DFT results

Q: What does PBEsol give for monoclinic TaZnCd₂In₃ in C2/m?
A: The unit cell volume is 297.3 Å³ and the number of atoms in the cell is 14.

Q: What does r2SCAN+rVV10 give for tetragonal Ba₂OTe in P4/nmm?
A: The unit cell volume is 253.6 Å³ and the number of atoms in the cell is 8.